According to r2SCAN+U, the (11-1) surface of MnO(SO<sub>4</sub>) [C2/c, #15] (O-terminated, with O and O beneath, from the bulk band edges) has a valence band maximum below the vacuum level of 8.53 eV.
At the r2SCAN level, the (10-1) surface of Ag<sub>2</sub>ZnSiO<sub>4</sub> [Pc, #7] (O-terminated, with 2 O beneath, from the bulk band edges) shows a valence band maximum below the vacuum level of 6.41 eV.
At the SCAN level, the (010) surface of LiMgInO<sub>3</sub> [Imm2, #44] (10.7 Å film) shows a valence band maximum below the vacuum level of 5.67 eV.
At the r2SCAN level, the (010) surface of lanthanum zirconate (La<sub>2</sub>Zr<sub>2</sub>O<sub>7</sub>) [Cmc2<sub>1</sub>, #36] (LaO-terminated, with O beneath, from the bulk band edges) shows a valence band maximum below the vacuum level of 6.50 eV.
According to r2SCAN, the (001) surface of Ca2MgO3 [Immm] (19.5 Å film) has a valence band maximum below the vacuum level of 3.45 eV.
At the HSE06+D3 level, an atomically thin sheet of LiYI<sub>4</sub> [P2/m, #10] (1 layer) shows a valence band maximum below the vacuum level of 7.01 eV.
At the HSEsol level, an atomically thin sheet of CoTeI [C2/m, #12] (2 layers) shows a valence band maximum below the vacuum level of 5.44 eV.
According to r2SCAN, the (110) surface of TiSnO<sub>4</sub> [Cmmm, #65] (O-terminated, with Sn beneath, from the bulk band edges) has a valence band maximum below the vacuum level of 8.41 eV.
At the r2SCAN+rVV10 level, the (010) surface of ordered Si<sub>0.5</sub>Ge<sub>0.25</sub>Sn<sub>0.25</sub> [Fmm2, #42] (14.5 Å film, hydrogen-capped) shows a valence band maximum below the vacuum level of 4.37 eV.
According to HSE06, the (010) surface of Sr2GaAsSe5 [Cmc21] (ending in AsSe over Se, from the bulk band edges) has a valence band maximum below the vacuum level of 5.97 eV.
According to HISS, an atomically thin sheet of CoC<sub>4</sub>N<sub>2</sub>H<sub>8</sub>O<sub>4</sub> [C2/m, #12] (1 layer) has a valence band maximum below the vacuum level of 7.17 eV.
At the LDA level, the (010) surface of Cs<sub>2</sub>TlSb [P2<sub>1</sub>/m, #11] (4.7 Å film) shows a valence band maximum below the vacuum level of 3.14 eV.
At the r2SCAN level, the (001) surface of scheelite thulium vanadate (remark: 4f levels left out) shows a valence band maximum below the vacuum level of 7.72 eV.
According to HSE06, the (110) surface of Zn8TeSe7 [F-43m] (ending in Zn4Se4 over Zn4TeSe3, from the bulk band edges) has a valence band maximum below the vacuum level of 6.07 eV.
According to r2SCAN+rVV10, the (121) surface of Ca2SnS4 [Pnma] has a valence band maximum below the vacuum level of 5.69 eV.
According to r2SCAN, the (10-14) surface of ScAl<sub>2</sub>CON [R-3m, #166] has a valence band maximum below the vacuum level of 3.88 eV.
According to LDA, the (11-20) surface of Cd4ZnSeTe4 [R3m] (4.5 Å film) has a valence band maximum below the vacuum level of 5.72 eV.
According to rVV10, the (100) surface of silicon (Si) [C2/m, #12] (12.0 Å film, hydrogen-capped) has a valence band maximum below the vacuum level of 4.82 eV.
At the r2SCAN level, the (21-34) surface of NaTi<sub>8</sub>O<sub>13</sub> [R-3, #148] shows a valence band maximum below the vacuum level of 3.08 eV.
According to r2SCAN+U, the (010) surface of KCrF3 [C2/m] (ending in half a plane of K over F, from the bulk band edges) has a valence band maximum below the vacuum level of 2.80 eV.
At the SG4 level, the (010) surface of Ge5S2Se2Te [Cm] (7.8 Å film) shows a valence band maximum below the vacuum level of 4.70 eV.
According to HSE06, the (10-1) surface of Ca<sub>5</sub>AgO<sub>6</sub> [C2/m, #12] (O-terminated, with Ca<sub>5</sub>AgO<sub>4</sub> beneath, from the bulk band edges) has a valence band maximum below the vacuum level of 4.88 eV.
According to vdW-DF2, an atomically thin sheet of Ge<sub>2</sub>ZrF<sub>8</sub> [C2/m, #12] (1 layer) has a valence band maximum below the vacuum level of 7.75 eV.
According to HSE06, the (110) surface of ordered BaHf<sub>0.125</sub>Ti<sub>0.875</sub>O<sub>3</sub> [I4mm, #107] (terminated by a half-occupied layer of O, with Ba<sub>4</sub>Ti<sub>4</sub>O<sub>4</sub> beneath, from the bulk band edges) has a valence band maximum below the vacuum level of 5.98 eV.